formula	space group	theory	result
Mg2Ga2Al3	C2/m	DFT-r2SCAN	Ga 4s PDOS at EF (states/eV/Ga atom) 0.042; Ga 4p PDOS at EF (states/eV/Ga atom) 0.27; Al 3p PDOS at EF (states/eV/Al atom) 0.25
Hg2MgTe4Zn	P-4m2	DFT-r2SCAN	hole conductivity effective mass (directional harmonic mean) 0.162 m₀